First-principles data

formula & space group & theory & result \\
\hline
titanium germanide (TiGe) & F-43m, no. 216 & r²SCAN & unit-cell volume (Z = 4) 197.4 Å³; volume per atom 24.68 Å³ \\
TaTi3Pt2Al6 intermetallic & P3m1, no. 156 & PBEsol & unit-cell volume (Z = 1) 184.0 Å³ \\
Fe2ZnK4GeO8 & P1, no. 1 & r²SCAN & unit-cell volume (Z = 1) 246.2 Å³ \\
Bi2Se & P-3m1 & r²SCAN+D4 & unit-cell volume (9 atoms) 288.5 Å³; volume per atom 32.06 Å³ \\
SrLaVO4 & Cmcm & PBEsol & unit-cell volume (Z = 4) 365.8 Å³ \\
lead hafnium zirconium oxide (Pb2HfZrO6) & P4/mmm, no. 123 & r²SCAN & unit-cell volume (10 atoms) 142.5 Å³ \\
InPS4 & I-4, no. 82 & LDA & unit-cell volume 271.4 Å³; number of atoms in the cell 12 \\
Ti3NbIn2C2 & P3m1 & r²SCAN & unit-cell volume 121.3 Å³; number of formula units Z 1; volume per atom 15.16 Å³ \\